Within r2SCAN, a (101)-oriented surface of SnBeCuLiS4 (I-4) is found to have a surface energy of 0.5 J/m2.
Within r2SCAN+rVV10, BaSrMgSbP (Cmc21) is found to have a field gradient Vzz (Ba) of 9.07 ×10²¹ V/m², a field gradient's asymmetry (Ba) of 0.75, a quadrupole coupling size (Ba) of 51.7 MHz, a highest NQR line (Ba) of 28.2 MHz, a field gradient Vzz (Sr) of -3.13 ×10²¹ V/m² and a field gradient's asymmetry (Sr) of 0.90.
V_{Bi} in BiTlTe2 (R-3m) was studied in r2SCAN+rVV10 with HSE06 band edges (remark: further charges may be stable), where its transition level above valence band (+1/-3) equals 0.11 eV and its transition level below conduction band (+1/-3) equals 0.56 eV.
Within PBEsol, SnMg2GeO6 (C2/m) is found to have a mean electronic relative permittivity of 4.150 and a long-wavelength refractive index (mean over directions) of 2.037.
Within r2SCAN, Ga3Zn4 (Immm) is found to have a colour CIELAB (L*) of 95, a colour CIELAB (a*) of 0.00, a colour CIELAB (b*) of -1 and a colour CIELAB (C*) of 1.
Sr2RhIrO6 (C2/m) was studied in r2SCAN, where its sizes of spin moments (with spin-orbit coupling, Rh) equals 0.35 μB, its sizes of spin moments (with spin-orbit coupling, Ir) equals 0.53 μB and its net spin moment (with spin-orbit coupling) equals 1.92 μB per formula unit.
Within r2SCAN, a (110)-oriented surface of Fe4CaSb12 (Im-3) is found to have a work function of 4.5 eV.
Al4NiTm (Cmcm) was studied in r2SCAN, where its interband ε2 (3 eV) equals 19 and its interband ε2 (5 eV) equals 7.8.
ZnCd2Te3 (P3m1) (under biaxial strain of +1% in the (0001) plane) was studied in HSE06, where its lowest optical phonon at the zone centre (negative if imaginary) equals 29.53 cm⁻¹.
Within r2SCAN+rVV10 shifted to the HSE06 gap, C10H11N3O3 (P-1) is found to have a refractive index at 589 nm (at 36° from b) of 1.52, a refractive index at 589 nm (at 47° from a) of 1.93 and a refractive index at 589 nm (at 18° from c) of 2.18.
AlCuRu2 (P4/mmm) was studied in r2SCAN, where its elastic constant C13 equals 191.8 GPa, its elastic constant C33 equals 308.3 GPa, its elastic constant C44 equals 169.3 GPa, its Poisson's ratio (Hill average) equals 0.292, its longitudinal speed of sound in a polycrystal equals 6.355 km/s and its transverse speed of sound in a polycrystal equals 3.443 km/s.
Mo2RuSe4 (P1) was studied in r2SCAN + spin-orbit coupling, where its valence spin splitting equals 49 meV, its conduction spin splitting equals 12 meV and its conduction spin splitting coefficient α equals 0.16 eV Å.
Within r2SCAN+rVV10, In3SeF7 (P3m1) is found to have an energy above hull of 141 meV/atom, a cohesive energy of 3.90 eV/atom and a density of 4.05 g/cm³.
Within r2SCAN+rVV10, a-Hf0.52Nb0.23Al0.14La0.11O1.99 (remark: a learned potential made the glass) is found to have a Cahill-Pohl minimum thermal conductivity at 300 K of 0.92 W/(m K), a Cahill-Pohl minimum thermal conductivity at high temperature of 1.0 W/(m K), a longitudinal speed of sound of 4.97 km/s and a transverse speed of sound of 2.54 km/s.
Within r2SCAN, InAuNd (P-62m) is found to have a wavelength (dip in reflectance) of 520 nm and a reflectance (dip in reflectance) of 50 %.
Within r2SCAN, chalcopyrite BeGeAs2 is found to have a density of 4.85 g/cm³ and an energy above competing phases of -64 meV/atom.